DFT results

formula	space group	functional	result	measured
zinc-blende ZnSe	F-43m	PBEsol	Poisson's ratio (Hill average) 0.310; longitudinal speed of sound in a polycrystal 4.404 km/s; transverse speed of sound in a polycrystal 2.312 km/s; elastic Debye temperature 273.5 K	Poisson's ratio = 0.28 (zinc blende), longitudinal speed of sound = 4.27 km/s (298 K), transverse speed of sound = 2.46 km/s, Debye temperature = 270 K (calorimetric, T to 0 limit, from fit to heat capacity data)
CsNaTe	P4/nmm	DD-r²SCANH with spin-orbit coupling	excess of the least direct gap over the band gap by DD-r2SCANH 0.11 eV	-